Simulation summary

crystal, symmetry, case, functional, surface EA [eV]
SrSc2Se4, Pnma, "(101) surface, ending in Se over ScSe, from the bulk band edges", HSE06 hybrid DFT, 4.14
(110) C6H8CdN10O4 surface, C2/c, "terminated by H over N, from the bulk band edges", HSE06 hybrid DFT, 1.98
(110) monoclinic KGdW2O8 surface, -, "terminated by 3 O over W2O2, from the bulk band edges", HSE06 hybrid DFT, 2.46
(110) KNa2P surface, Fm-3m, slab thickness = 12.7 Å, vdW-DF-cx, 2.72
(110) Fr2TlAlF6 surface, Fm-3m, slab thickness = 6.4 Å, DFT (PBEsol), 1.78
(11-1) Mg3PtO2(BO3)2 surface, C2/m, "terminated by O over 2 O, from the bulk band edges", HSE06 hybrid DFT, 3.56
MgCdS2, Pmmn, "(010) surface, 10.6 Å film", SCAN+rVV10, 3.78
Ag2ScGaSe4, I-4, "(101) surface, ending in Se over Ga, from the bulk band edges", r2SCAN+rVV10, 4.42